Simulation summary

Ir2MnMo (P4/mmm)
functional: r2SCAN
Mo quadrupolar asymmetry parameter η_Q: 0.00
electric field gradient V_zz at Mn: 1.57 ×10²¹ V/m²
Mn quadrupolar asymmetry parameter η_Q: 0.00